{"formula": "Sr2Y2P3H", "sg": "R-3m", "xc": "HSE", "calculated minimum direct energy gap [eV]": 1.52, "ρ [g/cm^3]": 3.81, "decomposition energy ΔE_d (compound minus competing phases) [meV atom⁻¹]": 74}
{"formula": "monoclinic ThTi2O6 (thorium titanate)", "sg": "C2/c", "xc": "HSE", "calculated minimum direct energy gap [eV]": 5.06}